A native iodine interstitial in scandium iodide (ScI3) (R-3) was studied in r²SCAN+rVV10 with HSE06 band edges, where its number of unpaired electrons per defect of charge +1 equals 0.00, its number of unpaired electrons per defect of charge 0 equals 1 and its number of unpaired electrons per defect of charge -1 equals 0.00.

A tellurium-on-mercury antisite in HgZn3Te4 (Pmn2_1) was studied in r²SCAN+rVV10 with HSE06 band edges (remark: further charges may be stable), where its number of unpaired electrons per defect of charge +2 equals 0.00, its number of unpaired electrons per defect of charge +1 equals 1, its number of unpaired electrons per defect of charge 0 equals 0.00 and its number of unpaired electrons per defect of charge -2 equals 0.00.

Interstitial Sc in Sc3GaO6 (R-3) was studied in r²SCAN with HSE06 band edges (remark: further charges may be stable), where its number of unpaired electrons per defect of charge +3 equals 0.00, its number of unpaired electrons per defect of charge +1 equals 0.00 and its number of unpaired electrons per defect of charge 0 equals 1.

A native potassium interstitial in potassium beryllium phosphate (KBePO4) (Pna2_1) was studied in r²SCAN with HSE06 band edges (remark: further charges may be stable), where its number of unpaired electrons per defect of charge +1 equals 0.00 and its number of unpaired electrons per defect of charge 0 equals 1.

Within r²SCAN with HSE06 band edges, a native magnesium interstitial in trirutile-type magnesium tantalate (remark: further charges may be stable) is found to have a number of unpaired electrons per defect of charge +2 of 0.00 and a number of unpaired electrons per defect of charge +1 of 1.

A hydrogen dopant on an oxygen site in dysprosium oxide (Dy2O3) (Ia-3) was studied in r²SCAN with HSE06 band edges, where its number of unpaired electrons per defect of charge +1 equals 0.00, its number of unpaired electrons per defect of charge 0 equals 1 and its number of unpaired electrons per defect of charge -1 equals 0.00.

A silicon-on-aluminum antisite in Al2SiO5 (Pnnm) (Wyckoff position 4g (0.13, 0.36, 0)) was studied in r²SCAN with HSE06 band edges (remark: further charges may be stable), where its number of unpaired electrons per defect of charge +1 equals 0.00 and its number of unpaired electrons per defect of charge 0 equals 1.

Within r²SCAN with HSE06 band edges, Ti on Hf's site in HfTiO4 (P-1) is found to have a number of unpaired electrons per defect of charge +3 of 1, a number of unpaired electrons per defect of charge +2 of 0.00, a number of unpaired electrons per defect of charge 0 of 0.00 and a number of unpaired electrons per defect of charge -1 of 1.

Within r²SCAN with HSE06 band edges, a cerium dopant on a lithium site in LiTa3O8 (C2/c) (remark: further charges may be stable) is found to have a number of unpaired electrons per defect of charge +3 of 0.00, a number of unpaired electrons per defect of charge +2 of 1 and a number of unpaired electrons per defect of charge +1 of 2.

An yttrium dopant on a strontium site in strontium cyanate (SrC2O2N2) (R3c) was studied in r²SCAN with HSE06 band edges, where its number of unpaired electrons per defect of charge +1 equals 0.00, its number of unpaired electrons per defect of charge 0 equals 1 and its number of unpaired electrons per defect of charge -1 equals 0.00.

Within r²SCAN+rVV10 with HSE06 band edges, C on As's site in Sr3AlAs3 (Cmce) (site 8f at 0 0.21 0.4) is found to have a number of unpaired electrons per defect of charge 0 of 1 and a number of unpaired electrons per defect of charge -1 of 0.00.

A nitrogen dopant on a sulfur site in HgCd2SeS2 (Cmc2_1) was studied in r²SCAN+rVV10 with HSE06 band edges, where its number of unpaired electrons per defect of charge +3 equals 2, its number of unpaired electrons per defect of charge +2 equals 1, its number of unpaired electrons per defect of charge +1 equals 0.00 and its number of unpaired electrons per defect of charge -1 equals 0.00.

Within r²SCAN with HSE06 band edges, Cl on F's site in K2GeF6 (P-3m1) (remark: further charges may be stable) is found to have a number of unpaired electrons per defect of charge +2 of 0.00, a number of unpaired electrons per defect of charge +1 of 1 and a number of unpaired electrons per defect of charge 0 of 0.00.

Within r²SCAN with HSE06 band edges, B on Si's site in Si(CN2)2 (Pn-3m) (remark: further charges may be stable; The perfect crystal gains by a distortion that a defect or a carrier set off in another calculation, so it is probably unstable at 0 K, and these numbers are for the undistorted form) is found to have a number of unpaired electrons per defect of charge 0 of 1 and a number of unpaired electrons per defect of charge -1 of 0.00.

Within r²SCAN+rVV10 with HSE06 band edges, Si vacancy in BiSiTe3 (P-31m) (remark: further charges may be stable) is found to have a number of unpaired electrons per defect of charge +2 of 0.00, a number of unpaired electrons per defect of charge 0 of 0.00, a number of unpaired electrons per defect of charge -2 of 0.00, a number of unpaired electrons per defect of charge -3 of 1 and a number of unpaired electrons per defect of charge -4 of 0.00.

Within r²SCAN+rVV10 with HSE06 band edges, In on Zn's site in AgZn2InTe4 (I-42m) (remark: further charges may be stable) is found to have a number of unpaired electrons per defect of charge +1 of 0.00 and a number of unpaired electrons per defect of charge 0 of 1.

Ni on Ge's site in Ag2GeTe2S (Cmc21) was studied in r²SCAN+rVV10 with HSE06 band edges (remark: further charges may be stable), where its number of unpaired electrons per defect of charge -1 equals 3 and its number of unpaired electrons per defect of charge -2 equals 2.

Within r²SCAN with HSE06 band edges, an antimony dopant on a germanium site in olivine-type Mg2GeSe4 is found to have a number of unpaired electrons per defect of charge +1 of 0.00, a number of unpaired electrons per defect of charge 0 of 1 and a number of unpaired electrons per defect of charge -1 of 0.00.

Within r²SCAN+rVV10 with HSE06 band edges, Al on Si's site in GeSiSe3 (C2/m) (remark: further charges may be stable) is found to have a number of unpaired electrons per defect of charge 0 of 1 and a number of unpaired electrons per defect of charge -1 of 0.00.

Within r²SCAN with HSE06 band edges, a chlorine dopant on an oxygen site in TiNb3O6 (R-3) (18f (0.08, 0.24, 0.17)) is found to have a number of unpaired electrons per defect of charge +1 of 0.00 and a number of unpaired electrons per defect of charge 0 of 1.

Interstitial H in LiNbCl6 (R-3) was studied in r²SCAN+rVV10 with HSE06 band edges (remark: further charges may be stable; The perfect crystal gains by a distortion that a defect or a carrier set off in another calculation, so it is probably unstable at 0 K, and these numbers are for the undistorted form), where its number of unpaired electrons per defect of charge +1 equals 0.00 and its number of unpaired electrons per defect of charge 0 equals 1.

A sulfur dopant on a nitrogen site in pyrite platinum pernitride was studied in r²SCAN with HSE06 band edges (remark: further charges may be stable), where its number of unpaired electrons per defect of charge +1 equals 0.00 and its number of unpaired electrons per defect of charge 0 equals 1.

Within r²SCAN with HSE06 band edges, a carbon vacancy in rhombohedral boron carbide (3a position with (x, y, z) = (0, 0, 0)) is found to have a number of unpaired electrons per defect of charge 0 of 0.00 and a number of unpaired electrons per defect of charge -1 of 1.

A native selenium interstitial in HgBeSe2 (Pna2_1) was studied in r²SCAN with HSE06 band edges, where its number of unpaired electrons per defect of charge +2 equals 0.00, its number of unpaired electrons per defect of charge +1 equals 1 and its number of unpaired electrons per defect of charge 0 equals 0.00.

Within r²SCAN with HSE06 band edges, Zn vacancy in ZnAl10O16 (R3m) is found to have a number of unpaired electrons per defect of charge -1 of 1 and a number of unpaired electrons per defect of charge -2 of 0.00.

An oxygen dopant on a phosphorus site in Ca4GeP4 (P4_2/nmc) was studied in r²SCAN with HSE06 band edges, where its number of unpaired electrons per defect of charge +1 equals 0.00, its number of unpaired electrons per defect of charge 0 equals 1 and its number of unpaired electrons per defect of charge -1 equals 0.00.

Within r²SCAN+rVV10 with HSE06 band edges, interstitial H in I-Cu2WS4 (I-42m) is found to have a number of unpaired electrons per defect of charge +1 of 0.00, a number of unpaired electrons per defect of charge 0 of 1 and a number of unpaired electrons per defect of charge -1 of 0.00.

Si on Sb's site in Rb2SbB3O8 (P21/c) was studied in r²SCAN with HSE06 band edges (remark: further charges may be stable), where its number of unpaired electrons per defect of charge 0 equals 1 and its number of unpaired electrons per defect of charge -1 equals 0.00.

Within r²SCAN with HSE06 band edges, La on Ba's site in BaTaF7 (Pa-3) (site 4b at 0.5 0.5 0.5) (remark: further charges may be stable) is found to have a number of unpaired electrons per defect of charge +1 of 0.00 and a number of unpaired electrons per defect of charge 0 of 1.

Cr on Zr's site in Sr7Zr(BO3)6 (R-3) was studied in r²SCAN with HSE06 band edges, where its number of unpaired electrons per defect of charge +2 equals 0.00, its number of unpaired electrons per defect of charge +1 equals 1, its number of unpaired electrons per defect of charge 0 equals 2, its number of unpaired electrons per defect of charge -1 equals 3 and its number of unpaired electrons per defect of charge -2 equals 4.

Within r²SCAN with HSE06 band edges, Li on Zn's site in Ca2ZnO3 (Cmc21) is found to have a number of unpaired electrons per defect of charge +1 of 0.00, a number of unpaired electrons per defect of charge 0 of 1 and a number of unpaired electrons per defect of charge -1 of 0.00.

Within r²SCAN with HSE06 band edges, a calcium vacancy in calcium oxide (CaO) is found to have a number of unpaired electrons per defect of charge -1 of 1 and a number of unpaired electrons per defect of charge -2 of 0.00.